{"formula": "MgZn4S4Te", "sg": "Imm2", "xc": "r²SCAN", "cell volume [Å³]": 437.0, "number of formula units Z": 2}
{"formula": "sodium tetrachlorozincate (Na2ZnCl4)", "sg": "I-42m, no. 121", "xc": "r²SCAN+rVV10", "cell volume [Å³]": 399.7, "number of atoms in the cell": 14, "volume per atom [Å³]": 28.55}
{"formula": "Cd2EuSb2", "sg": "P-3m1, no. 164", "xc": "GGA-PBEsol", "cell volume [Å³]": 142.1, "number of formula units Z": 1}
{"formula": "GeMoCSn", "sg": "P-4m2", "xc": "r²SCAN", "cell volume [Å³]": 152.3, "number of atoms in the cell": 8, "volume per atom [Å³]": 19.04}
{"formula": "Cd2SSe", "sg": "R-3m", "xc": "GGA-PBE", "cell volume (hexagonal axes) [Å³]": 265.9, "number of atoms in the cell": 12, "volume per atom [Å³]": 22.15}
{"formula": "PbS4Zn3", "sg": "R3m, no. 160", "xc": "GGA-PBE", "cell volume (hexagonal axes) [Å³]": 558.9, "number of atoms in the cell": 24}
{"formula": "RbPb2AsBr2", "sg": "P-6m2", "xc": "MACE-MPA-0 (machine-learned potential)", "cell volume (Z = 1) [Å³]": 211.8}
{"formula": "Nb2PtZn3", "sg": "P63/mmc", "xc": "r²SCAN", "cell volume (12 atoms) [Å³]": 180.6, "volume per atom [Å³]": 15.05}
{"formula": "FeN12Zr23", "sg": "Pmm2, no. 25", "xc": "r²SCAN", "cell volume (36 atoms) [Å³]": 573.5}
{"formula": "STe5Zn6", "sg": "I222, no. 23", "xc": "GGA-PBEsol", "cell volume [Å³]": 571.5, "number of formula units Z": 2}
{"formula": "O4SnZr", "sg": "I-4m2, no. 119", "xc": "HSE", "cell volume (Z = 2) [Å³]": 167.6}
{"formula": "Al2In2Sc3Zr", "sg": "I4mm, no. 107", "xc": "HSE", "cell volume (16 atoms) [Å³]": 331.7}
{"formula": "MoN2Zn", "sg": "P63/mmc, no. 194", "xc": "GGA-PBEsol", "cell volume (Z = 2) [Å³]": 77.17, "volume per atom [Å³]": 9.646}
{"formula": "B19 TiPt", "sg": "Pmma", "xc": "AM05", "cell volume [Å³]": 60.16, "number of formula units Z": 2, "volume per atom [Å³]": 15.04}
{"formula": "O8Si3Ti", "sg": "Cmmm, no. 65", "xc": "rigid-ion Morse (force field)", "cell volume [Å³]": 212.6, "number of formula units Z": 2}
{"formula": "Al7NP6", "sg": "I-4m2, no. 119", "xc": "r²SCAN", "cell volume [Å³]": 523.6, "number of atoms in the cell": 28}